{"compound": "Sn2Zn2Cu4Se3STe4", "space_group": "Cm", "method": "PBEsol", "unit cell volume [Å³]": 795.1, "number of formula units Z": 2}
{"compound": "Pt3Rh", "space_group": "P4/mmm", "method": "AM05", "unit cell volume [Å³]": 58.24, "number of formula units Z": 1, "volume per atom [Å³]": 14.56}
{"compound": "Sn8CoMn3", "space_group": "P422", "method": "PBEsol", "remark": "doubtful", "unit cell volume [Å³]": 222.5, "number of atoms in the cell": 12}
{"compound": "ordered Sn0.5Ge0.5O2", "space_group": "I4_1md", "method": "PBEsol", "unit cell volume [Å³]": 260.2, "number of atoms in the cell": 24, "volume per atom [Å³]": 10.84}